Task: estimate the HSE06+D3(BJ) result for AgNbTaCl12 in No. 1.
Answer: volume of the conventional unit cell 373.7 Å³ and number of atoms in the cell 15